Computed values

Ta2VC3 (P-3m1) / PET-OMat-S (machine-learned potential) / unit cell volume: 63.19 Å³ / number of atoms in the cell: 6
alpha-beryllium chloride (Ibam) / r²SCAN+D3 / unit cell volume (Z = 4): 262.3 Å³ / volume per atom: 21.86 Å³
ordered In0.8Al0.2As0.4P0.6 (Imm2) / DFT (LDA) / volume of the unit cell (20 atoms): 497.1 Å³
CaGa2O4 (P21/m) / DFT (r2SCAN) / volume of the unit cell: 158.3 Å³ / number of atoms in the cell: 14
ordered Sn0.6Ge0.4 (P4/mbm) / DFT (r2SCAN) / volume of the conventional unit cell: 239.3 Å³ / number of atoms in the cell: 10 / volume per atom: 23.93 Å³
LaCoH6 (R-3m) / MS2 / unit cell volume (hexagonal axes, Z = 3): 200.2 Å³ / volume per atom: 8.343 Å³
HfPo (P63/mmc) / TM / cell volume V (4 atoms): 99.49 Å³
Y4CuSeS2 (P2/m) / DFT (r2SCAN) / unit cell volume (8 atoms): 179.1 Å³ / volume per atom: 22.39 Å³